According to SevenNet-0 (machine-learned potential), hexagonal AgCuSn (P-6m2) has a unit cell volume (Z = 1) of 55.83 Å³. At the PET-OMat-S (machine-learned potential) level, NbOsAs (F-43m) shows a unit cell volume (12 atoms) of 219.2 Å³. According to r2SCAN+rVV10, monoclinic LiCuO2 (C2/c) has a unit cell volume of 163.7 Å³ and a number of formula units Z of 4. At the PBE+D3(BJ) level, Sn3S4Se2 (Cm) shows a unit cell volume (Z = 2) of 422.5 Å³. According to HSEsol, rhombohedral RbSnCl3 (R3c) has a unit cell volume (hexagonal axes, 30 atoms) of 991.8 Å³. At the r2SCAN level, rock-salt PbSe (Fm-3m) shows a unit cell volume of 235.8 Å³ and a number of formula units Z of 4. According to PBEsol, H2TiWO6 (R3) has a unit cell volume (hexagonal axes) of 253.4 Å³ and a number of formula units Z of 3. According to r2SCAN, orthorhombic Ba3SnTe4 (Pmm2) has a unit cell volume of 336.7 Å³ and a number of formula units Z of 1. According to PBE, HfTiGe2Si2 (F222) has a unit cell volume of 388.0 Å³ and a number of atoms in the cell of 24. At the r2SCAN level, orthorhombic ZrPt2Cu (Pmmn) shows a unit cell volume of 125.7 Å³, a number of atoms in the cell of 8 and a volume per atom of 15.71 Å³. At the r2SCAN level, tetragonal Mg4Ga2N (I41/amd) shows a unit cell volume of 449.3 Å³ and a number of atoms in the cell of 28. According to r2SCAN+U, monoclinic Ag2Ni2TiO5 (Pm) has a unit cell volume of 235.8 Å³, a number of formula units Z of 2 and a volume per atom of 11.79 Å³. At the PET-OMat-S (machine-learned potential) level, monoclinic In2AlGaP2As2 (C2) shows a unit cell volume of 398.7 Å³ and a number of formula units Z of 2. According to PBEsol, cubic ZrPdAuTl (F-43m) has a unit cell volume (16 atoms) of 296.8 Å³ and a volume per atom of 18.55 Å³. At the r2SCAN+rVV10 level, hexagonal Ni2SnSb (P-6m2) shows a unit cell volume (Z = 1) of 67.18 Å³ and a volume per atom of 16.79 Å³. According to r2SCAN, tetragonal Li2CaNb2O7 (I4/mmm) has a unit cell volume (Z = 2) of 278.1 Å³.